Simulation summary

Calculations on Ca2Mn3O8 (space group No. 12) with HSE (remark: with a line 85% as strong at 495 cm⁻¹) yield a HSE06 frequency of the most intense IR mode of 400 cm^-1.